Calculated properties

BiGa2O2(AsO4) in C2/c, p-type conduction
functional: HSE06 + spin-orbit coupling
max. power factor/τ (T = 300 K): 9.6 ×10¹⁰ W/(m K² s)
max. power factor/τ (T = 600 K): 18 ×10¹⁰ W/(m K² s)
max. power factor/τ (T = 900 K): 23 ×10¹⁰ W/(m K² s)

RuRh3Al4 in P4/mmm
functional: PBEsol
softest optical mode frequency at q = 0 (negative if unstable): 97.48 cm^-1

delafossite CuCoO2 in R-3m
functional: r2SCAN+U
maximum phonon frequency: 766 cm^-1
highest LO phonon frequency at Γ: 766 cm^-1
DOS-weighted average phonon frequency ωav: 416 cm^-1
Debye temp. (from avg. phonon frequency): 797 K
largest phonon band gap: 42 cm^-1
vibrational zero-point energy: 77.3 meV/atom

MgZrRu4 in F-43m, lattice parameters set to MgZrCo4 values
functional: HSE06
near-Fermi-level density of states (DOS, window half-width ≈ 0.2 eV): 0.561 states/eV per atom

RbGd(SO4)2·H2O in P21/c
functional: r2SCAN shifted to the HSE06 gap
long-wavelength index of refraction: 1.56
high-frequency dielectric constant ε∞: 2.44
real part of the complex refractive index at 589 nm: 1.57
static electronic birefringence: 0.019
Δn at 589 nm: 0.019
reciprocal dispersive power: 96

PbZrO3/BaZrO3 on BaZrO3(001)
functional: a dielectric-dependent hybrid + spin-orbit coupling
remark: this method failed a lab check: barrier for electrons
conduction band step from PbZrO3 to BaZrO3: 1.280 eV

rhombohedral RbTmO2 (10-14) deposited on monoclinic SrBi2O4 (100)
functional: r2SCAN+rVV10
work of separation: 0.483 J m⁻²
shortest interatomic distance across the interface: 2.53 angstrom
interface dipole: -0.392 eV

SrCoRuSi2 in I-4m2
functional: r2SCAN
average atomic basin volume of strontium from Bader analysis: 17.4 Å³
average atomic basin volume of cobalt from Bader analysis: 14.7 Å³
average atomic basin volume of ruthenium from Bader analysis: 21.2 Å³
average atomic basin volume of silicon from Bader analysis: 17.0 Å³

Pb2Bi2O7 in Cm
functional: r2SCAN + spin-orbit coupling
SOC-induced valence-band spin splitting: 5 meV
coefficient α of the SOC-induced valence-band spin splitting: 0.10 eV Å
spin splitting of the conduction band: 11 meV
linear spin-splitting coefficient of the conduction band: 0.29 eV Å

tetragonal MoSi2 (110) deposited on tetragonal TeO2 (110)
functional: r2SCAN+rVV10
remark: this method failed a lab check: work of separation
work of separation: 1.16 J m⁻²

Pb2MnWO6 in Fm-3m
functional: r2SCAN+U
magnetization M: 0.00 μ_B/atom

Al2GeTe in I-42d, temperature: 300
functional: Boltzmann equation in r2SCAN
r2SCAN direction-averaged lattice thermal conductivity κL at 300 K: 22.4 W m-1 K-1
smallest principal value of the lattice thermal conductivity tensor at 300 K from the Boltzmann transport equation with r²SCAN: 21.44 W m-1 K-1
ratio of maximum to minimum directional lattice thermal conductivity at 300 K from the Boltzmann transport equation with the r2SCAN functional: 1.06
mean phonon Γ/ω at 300 K (r2SCAN BTE): 0.70 %
r2SCAN BTE coherent share of κ_lat at 300 K: 1.00 %

Lu2Si2O7 in P21/c
functional: r2SCAN
NN Si–O separation: 1.62 angstrom
NN Lu–O separation: 2.20 angstrom

C12H12HoNaO12 in C2221
functional: r2SCAN+rVV10
mean Bader charge on sodium atoms: 0.91 e
mean Bader charge on holmium atoms: 2.30 e
mean Bader charge on hydrogen atoms: 0.36 e
mean Bader charge on carbon atoms: 0.64 e
mean Bader charge on oxygen atoms: -1.27 e

Y5Cu in P4/mmm
functional: r2SCAN
free-carrier plasma frequency: 2.18 eV
rms Fermi velocity ⟨v_F²⟩^(1/2): 2.17 ×10⁵ m/s
ρ·λ: 24.8 ×10⁻¹⁶ Ω m²
minimum plasma frequency: 1.09 eV
largest principal plasma frequency: 2.55 eV
best-axis ρλ: 18.4 ×10⁻¹⁶ Ω m²

rhombohedral B6P (01-12) on a tetragonal MgSiAs2 (100) substrate
functional: r2SCAN+rVV10 with HSE06 band edges
valence band step from MgSiAs2 to B6P: -0.88 eV
conduction band step from MgSiAs2 to B6P: 0.57 eV

Y4CoIn in C2/c
functional: r2SCAN
magnetization M: 0.00 μ_B/atom

Gd3Ni8Sn4 in P63mc
functional: r2SCAN+DMFT at 600 K with a fixed double counting, paramagnetic
DMFT gap in the paramagnetic phase: 0.0 eV
mass renormalisation factor within DMFT: 1.35
electronic specific heat coefficient γ per formula unit from dynamical mean-field theory: 40.3 mJ/(mol K²)
maximum instantaneous local moment along a single axis (DMFT): 0.99 Bohr magnetons
largest long-lived local moment along one axis in paramagnetic DMFT: 0.15 Bohr magnetons

KBaAsS3 in P21/c
functional: r2SCAN+rVV10
theoretical energy band gap: 2.39 eV

melt-quenched amorphous Hf0.3333O0.6667, Bi_Hf, average over sites
functional: HSE06
remark: this method failed its lab check; a learned potential made the glass
effective correlation energy U for charge state 0: -0.36 eV
effective correlation energy U for charge state -1: 3.39 eV

Sr10Sb4O3 in I4/mmm
functional: anisotropic Eliashberg theory in PBEsol
Tc obtained by solving the anisotropic Eliashberg equations: 0.2 K

RhCo3Ag3Au in P-4m2
functional: BEEF-vdW
remark: doubtful: it includes the strain energy of another functional's geometry
formation energy per atom: 0.39 eV atom⁻¹

Li2CaAt4 in C2/m
functional: r2SCAN+rVV10
formation energy per atom: -1.31 eV atom⁻¹

TlSn2MoF8 in P-1
functional: r2SCAN+U
net magnetization: 0.17 T

magnetite (ferrosoferric oxide), -1.5% [001] uniaxial strain
functional: PBEsol
remark: doubtful
softest optical mode frequency at q = 0 (negative if unstable): 171.9 cm^-1

AuCOBr in Pmmn
functional: HSE06+BSE
binding energy Eb of the lowest-energy direct exciton: 1.735 eV
lowest bright exciton energy: 2.741 eV
n(589 nm) with excitonic effects: 2.150

KSc2F7 in Cmmm, K_i
functional: r2SCAN with HSE06 band edges
remark: further charges may be stable
emission FWHM at 300 K for hole capture in charge state 0: 0.79 eV

C12H10CoN6O6 in P21/c
functional: r2SCAN+rVV10
mean Bader charge on cobalt atoms: 1.43 e
mean Bader charge on carbon atoms: 0.73 e
mean Bader charge on oxygen atoms: -1.25 e
mean Bader charge on nitrogen atoms: -0.99 e
mean Bader charge on hydrogen atoms: 0.33 e

Sr2PdTiO6 in P21/c
functional: r2SCAN
volumetric mass density: 5.90 g/cm³

Cs2LiFeBr6 in Fm-3m
functional: r2SCAN+U+rVV10 shifted to the HSE06 gap
linear absorption coefficient (direct transitions, 589 nm): 0.00 per μm
ideal solar cell efficiency for a 0.5 μm thick absorber with direct absorption only: 11.2 %

gamma-lithium beryllium silicate, temperature: 600 K
functional: r2SCAN
a-axis κph within one 100 nm crystallite: 4.7 W m-1 K-1
κL along b in a single 100 nm grain: 5.0 W m-1 K-1
κL ∥ c (within one 100 nm grain): 6.4 W m-1 K-1

Hf8Ru3Pt in P4/mmm
functional: PBEsol
formation energy per atom: -0.52 eV atom⁻¹